Computed values

- YZnPO in P4/nmm: r2SCAN meta-GGA hole mass (in the ab plane) 0.34 m_e, hole mass (along c) 2.1 m_e
- Sr3(BH4)3(BO3) in Cmc21: r2SCAN meta-GGA hole mass (along a) 2.7 m_e, hole mass (along c) 3.8 m_e, hole mass (along b) 4.4 m_e
- Rb2KZnCl5 in I4/mcm: r²SCAN+rVV10 hole mass (in the ab plane) 5.2 m_e, hole mass (along c) 22 m_e
- C4H10NO5P in P-1: r²SCAN+rVV10 hole mass (at 11° from [110]) 19 m_e, hole mass (at 10° from [1−10]) 27 m_e, hole mass (at 7° from c) 37 m_e
- Mg3MnTe4 in Pmn21: r²SCAN+rVV10 hole mass (along c) 1.2 m_e, hole mass (along a) 2.3 m_e, hole mass (along b) 3.1 m_e
- C30H16Cl2CuN4O4 in P-1: r²SCAN+rVV10 hole mass (at 2° from c) 8.8 m_e, hole mass (at 11° from the normal to the bc plane) 47 m_e
- NaMgCuH4 in P21/m: r2SCAN meta-GGA hole mass (along b) 0.88 m_e, hole mass (at 3° from a) 1.3 m_e, hole mass (at 3° from the normal to the ab plane) 2.0 m_e
- SrCaMgBr6 in P-31c: r²SCAN+rVV10 hole mass (in the ab plane) 14 m_e, hole mass (along c) 0.93 m_e
- Li3PrPm2Te6 in C2/m: r²SCAN+rVV10 hole mass (normal to the ab plane) 0.23 m_e, hole mass (along b) 1.3 m_e, hole mass (along a) 1.3 m_e
- Mg3(AsO4)2 in I-4: r2SCAN meta-GGA hole mass (in the ab plane) 5.4 m_e
- CeRhSi in Pnma: r2SCAN meta-GGA hole mass (along c) 2.7 m_e, hole mass (along b) 3.6 m_e, hole mass (along a) 3.9 m_e
- double perovskite strontium copper tungstate: r2SCAN meta-GGA hole mass (in the ab plane) 7.0 m_e, hole mass (along c) 0.72 m_e
- Sr2LuNbO6 in P21/c: r2SCAN meta-GGA hole mass (along b) 2.4 m_e, hole mass (at 12° from c) 2.4 m_e, hole mass (at 12° from the normal to the bc plane) 3.4 m_e
- Cs3OsN3 in P63/m: r²SCAN+rVV10 hole mass (in the ab plane) 4.1 m_e, hole mass (along c) 7.2 m_e
- CrSi4O10 in P-1: r²SCAN+U hole mass (at 14° from [111]) 20 m_e, hole mass (at 5° from [1−11]) 50 m_e
- Na2V3SeS6 in Amm2: r2SCAN meta-GGA hole mass (along c) 2.4 m_e, hole mass (along a) 3.5 m_e, hole mass (along b) 5.8 m_e